formula, space group, method, remark, magnetic moment [μB per formula unit]
Th9PaO20, P-1, DFT-r2SCAN, -, 1.00
Na2TiCrTe4, P2/m, DFT-HSE06, another spin order may be lower, 4.0
NaCrMnO4, Pnma, DFT-r2SCAN, other calculations of this phase find no net moment, 6.00
Ti(SeO3)2, P2_1/c, DFT-r2SCAN, -, 0.00